crystal & symmetry & case & method & remark & result \\
\hline
Cs2VBr4 & I4/mmm & - & r²SCAN+U+rVV10 & - & energy above hull 38 meV/atom; density 4.27 g/cm³ \\
CaAsO3 & P-1 & - & DFT (r2SCAN) & - & elastic constant (C45) 4.8 GPa; elastic constant (C46) 4.1 GPa; elastic constant (C56) 10.8 GPa \\
TeAsBr & P21/m & - & rev-vdW-DF2 & - & hole mass (harmonic mean over directions) 0.787 m_e; shear modulus (Hill average) 12.23 GPa; Young's modulus (Hill average) 31.30 GPa; energy relative to the C2/m structure -6.22 meV/atom; Poisson's ratio (Hill average) 0.279 \\
Al2AsSb & Cm & Bi-for-Sb substitution (site 1 of 3), 1 in every 8 substituted & r²SCAN+D3(BJ) & - & density of states within about 0.4 eV of the Fermi level 0.282 states/eV per atom \\
ZnS & P3m1 & at 600 K & DFT (r2SCAN) & - & median free path (heat carriers) 110 nm; median speed (heat carriers) 2.5 km/s; median lifetime (heat carriers) 39 ps \\
FeAu2In & Pmmm & - & DFT (LDA) & - & bulk modulus 156 GPa \\
BaSr2CaTe4 & P2/m & - & r²SCAN+rVV10 & - & bulk modulus 36 GPa \\
Sn2Ge2STe3 & R3m & neutral Te-site vacancy (next to 6 Ge), 32-atom host supercell, chemical potentials taken from the elemental phases & DFT (LDA) & doubtful: it includes the strain energy of another functional's geometry & formation energy 2.60 eV \\
Sc5ZrPd4 & P4/mmm & - & DFT (r2SCAN) & - & volume 19.0 Å³ per atom \\
NaGeN & P63mc & - & r²SCAN+rVV10 & - & bulk modulus 83 GPa \\
Zr3ON & R-3 & - & DFT (r2SCAN) & - & highest phonon frequency 523 cm-1; mean phonon frequency 287 cm-1; Debye temperature of the mean phonon frequency 550 K; widest phonon gap 80 cm-1; zero point energy 53.3 meV/atom; isochoric specific heat at 298 K 0.344 J/(g K) \\
RbNaSe3 & Cmc21 & - & r²SCAN+rVV10 & - & field gradient Vzz (Rb) -3.46 ×10²¹ V/m²; field gradient's asymmetry (Rb) 0.69; quadrupole coupling size (Rb) 11.2 MHz; highest NQR line (Rb) 6.02 MHz; field gradient Vzz (Na) 0.27 ×10²¹ V/m²; field gradient's asymmetry (Na) 0.47 \\
Sc2RuCu2 & I4/mmm & - & DFT (r2SCAN) & - & wavelength (dip in reflectance) 440 nm; reflectance (dip in reflectance) 40 % \\
Ca2Cu6P5 & I4/mmm & neutral P-site vacancy (site 3 of 3), 26 atoms/cell & DFT (r2SCAN) & - & mean outward shift of the defect site's first shell of neighbours -0.004 Å; largest shift of a host atom 0.130 Å \\
SrAl2S4 & Cccm & - & DFT (r2SCAN) & - & Frohlich binding (hole) 90 meV; Frohlich binding (electron) 76 meV \\
MgZrTeO6 & P312 & +3% isotropic strain within the (11-20) plane & hybrid DFT (HSE06) & - & lowest optical phonon at the zone centre (negative if imaginary) 72.65 cm⁻¹ \\
FeRh2Al & P4/mmm & - & DFT-PBEsol & - & magnetic moment 1.05 μB per atom \\
B2SO6 & Ibam & - & DFT (r2SCAN) & - & vibrational free energy (50 K) 119 meV/atom; vibrational free energy (100 K) 118 meV/atom; vibrational free energy (200 K) 114 meV/atom; vibrational free energy (298 K) 105 meV/atom; vibrational free energy (600 K) 51 meV/atom; vibrational free energy (1000 K) -67 meV/atom \\
VPd8Pt2 & C2/m & - & DFT (r2SCAN) & - & formation energy -0.15 eV per atom \\
Zr2Nb & C2/m & - & DFT (r2SCAN) & - & elastic constant (C44) 30.0 GPa; elastic constant (C55) 35.5 GPa; elastic constant (C66) 38.5 GPa; elastic constant (C15) 0.7 GPa; elastic constant (C25) -1.3 GPa; elastic constant (C35) -3.3 GPa \\
ZnInAlS4 & I-4 & T = 300 K & DFT (r2SCAN) & - & median free path (heat carriers) 150 nm; median speed (heat carriers) 2.7 km/s; median lifetime (heat carriers) 48 ps \\
TaMo3BeB3 & Amm2 & - & DFT (r2SCAN) & - & mean Bader charge (Ta) 1.36 e; mean Bader charge (Mo) 0.35 e; mean Bader charge (Be) 1.22 e; mean Bader charge (B) -1.21 e \\
K6NiSi2O8 & P-1 & - & hybrid DFT (HSE06) & - & calculated least direct gap 4.44 eV; calculated band gap with spin-orbit coupling 4.42 eV \\
YNb2Fe2 & I4/mmm & - & DFT (r2SCAN) & - & interband ε2 (3 eV) 23; interband ε2 (5 eV) 9.8 \\
Y3NiPt2Zn3 & P-62m & - & DFT (r2SCAN) & - & superconducting gap 0.30 meV; gap spread 20 %; London penetration depth 62 nm; coherence length 170 nm; Sommerfeld coefficient with phonon enhancement 25 mJ/(K² mol of formula units); states of both spins at Fermi level 0.73 per eV per atom \\
RbCaSbCl6 & P312 & - & DFT (r2SCAN) & - & calculated band gap 3.89 eV \\
C12H8Cl2N4Ni & Fdd2 & - & r²SCAN+rVV10 & - & nearest neighbours (C–H) 1.08 Å; nearest neighbours (C–N) 1.16 Å; nearest neighbours (C–C) 1.38 Å; nearest neighbours (Ni–N) 2.06 Å; nearest neighbours (Ni–Cl) 2.40 Å \\
BaPt3 & R-3m & -4.5% uniaxial strain along [11-20], other dimensions held & DFT-PBEsol & - & lowest optical phonon at the zone centre (negative if imaginary) 36.47 cm⁻¹ \\
Ti4Mn3Co & P4/mmm & - & DFT (r2SCAN) & - & unscreened plasma energy of free electrons 3.70 eV; least unscreened plasma energy over polarisations 2.77 eV; lowest plasmon 10.15 eV; sunlight absorbed by an opaque piece 43 %; daylight through a 10 nm film 18 %; width of hyperbolic range 0.00 eV \\
Hg3S2F2 & I213 & - & DFT (r2SCAN) & signs depend on the cell's orientation & second-harmonic coefficient (d14) -0.62 pm/V \\
potassium erbium double sulfate & P21/c & - & r²SCAN shifted to the HSE06 gap & 4f levels left out & onset of direct absorption at 1 per μm 8.06 eV; calculated onset above band gap 0.05 eV; onset of direct absorption at 10 per μm 8.24 eV; direct absorption at 589 nm 0.00 per μm; efficiency of an ideal solar cell 0.5 μm thick by direct absorption 0.0 % \\
BiOI monolayer/Pt(111) interface & - & - & r²SCAN+rVV10 with HSE06 band edges & this method failed a lab check: a barrier's change between two contacts, against spectra & hole barrier 2.16 eV \\